{"formula": "PbInAlF6", "sg": "P312", "xc": "vdW-DF-C09", "conventional cell volume (Z = 1) [Å³]": 154.5}
{"formula": "RaRhAl4", "sg": "Pmma", "xc": "r²SCAN", "cell volume V (12 atoms) [Å³]": 270.7, "volume per atom [Å³]": 22.56}